La5ScO9 [#156] by AM05 → unit cell volume (15 atoms) 230.0 Å³
Pb2ZrTiO6 [#123] by PBE → unit cell volume (10 atoms) 137.6 Å³
Ge3Si [P-3m1] by PBEsol+SOC → unit cell volume 177.9 Å³, number of atoms in the cell 8, volume per atom 22.24 Å³
Pt5ZnSi [#123] by PBEsol → unit cell volume 104.6 Å³, number of atoms in the cell 7, volume per atom 14.94 Å³
Tl4CdTe3 [I4/mcm] by r²SCANh → unit cell volume 1006 Å³, number of formula units Z 4, volume per atom 31.45 Å³
La2CH [R-3m] by r2SCAN → unit cell volume (hexagonal axes, 12 atoms) 239.8 Å³, volume per atom 19.98 Å³
Cd3S2Se [P-3m1] by r2SCAN → unit cell volume 126.9 Å³, number of formula units Z 1, volume per atom 21.16 Å³
AuAlSe2 [Pmn21] by SevenNet-0+D3(BJ) (machine-learned potential) → unit cell volume (8 atoms) 188.0 Å³